DFT results

At the r2SCAN+rVV10 level, rhombohedral NaLa6OsI12 (10-10) (R-3, rhombohedral) (terminated by I over I, I, La, I, La, I, I, La and NaOs) shows a slab IP (E_vac minus highest occupied eigenvalue) of 4.38 eV and a mean of the two principal surface stresses (tension positive) of -0.1 N/m.